Computed values

r²SCAN+rVV10 with HSE06 band edges gives a native Ag interstitial (Ag_i) in AgVO3·H2O (Pnma) (Δμ at the growth limit of lowest defect ΔH_f) (remark: further charges may be stable) a formation energy with Fermi level in mid gap of 0.34 eV. r²SCAN with HSE06 band edges gives a native Dy interstitial (Dy_i) in Dy2OS2 (P2_1/c) (Δμ at the growth limit of lowest defect ΔH_f) (remark: further charges may be stable) a formation energy with Fermi level in mid gap of 4.51 eV. r²SCAN+rVV10 with HSE06 band edges predicts that a native As interstitial (As_i) in Ca8SrAs6 (R-3) (Δμ at the growth limit of lowest defect ΔH_f) has a formation energy with Fermi level in mid gap of 2.25 eV. r²SCAN+rVV10 with HSE06 band edges gives Sn substituting for Bi (Sn_Bi) in bismuth triiodide (P-31m) (chemical potentials set by the host's decomposition products) a formation energy with Fermi level in mid gap of 0.54 eV. r²SCAN with HSE06 band edges predicts that an O vacancy (V_O) in ordered Ba0.875Sr0.125TiO3 (I4mm) (8d site (0.25, 0, 0.87), growth conditions most favorable to the defect) (remark: further charges may be stable; By its imaginary polar vibration the perfect crystal would distort at 0 K, and these numbers are for the undistorted form) has a formation energy with Fermi level in mid gap of -2.80 eV. r²SCAN+rVV10 with HSE06 band edges gives Al on Mg's site in zinc-blende MgSe (F-43m) (in the growth that favours it most) (remark: further charges may be stable) a formation energy with Fermi level in mid gap of -0.32 eV. r²SCAN with HSE06 band edges predicts that N substituting for O (N_O) in tetragonal lanthanum oxyfluoride (Δμ at the growth limit of lowest defect ΔH_f) has a formation energy with Fermi level in mid gap of 0.95 eV. r²SCAN with HSE06 band edges predicts that a Se vacancy (V_Se) in CuAg2PSe4 (I-4) (Δμ at the growth limit of lowest defect ΔH_f) (remark: further charges may be stable) has a formation energy with Fermi level in mid gap of 1.21 eV. r²SCAN with HSE06 band edges gives Sc vacancy in BiScO3 (R3c) (in the growth that favours it most) a formation energy with Fermi level in mid gap of 1.00 eV. r²SCAN+rVV10 with HSE06 band edges gives Se on the Ge site (Se_Ge) in K2GeSe3 (P-1) (Δμ at the growth limit of lowest defect ΔH_f) a formation energy with Fermi level in mid gap of 1.05 eV. r²SCAN with HSE06 band edges gives a P vacancy (V_P) in ordered BeGe0.5Si0.5P2 (I-4) (Δμ at the growth limit of lowest defect ΔH_f) a formation energy with Fermi level in mid gap of 2.42 eV. r²SCAN+rVV10 with HSE06 band edges predicts that Na substituting for K (Na_K) in antifluorite potassium hexachloroplatinate (Fm-3m) (chemical potentials set by the host's decomposition products) has a formation energy with Fermi level in mid gap of 0.66 eV. r²SCAN with HSE06 band edges predicts that Mg on Ga's site in Lu5GaS9 (P-1) (in the growth that favours it most) has a formation energy with Fermi level in mid gap of 0.71 eV. r²SCAN with HSE06 band edges gives a S vacancy (V_S) in marrite (PbAgAsS3) (Wyckoff site 4e at 0.28, 0.05, 0.16, growth conditions giving the lowest defect formation energy) (remark: further charges may be stable) a formation energy with Fermi level in mid gap of 1.08 eV. r²SCAN with HSE06 band edges gives Li substituting for Mg (Li_Mg) in ordered Mg0.75Zn0.25O (Pm-3m) (Δμ at the growth limit of lowest defect ΔH_f) a formation energy with Fermi level in mid gap of -0.62 eV. r²SCAN with HSE06 band edges gives a Sr vacancy (V_Sr) in RhSr2SbO6 (P2_1/c) (Δμ at the growth limit of lowest defect ΔH_f) (remark: further charges may be stable) a formation energy with Fermi level in mid gap of 3.32 eV.